Measured properties

UB2 (hexagonal, P6/mmm, 3 atoms per cell, B-rich) | lab-measured | unit cell volume 34 Å³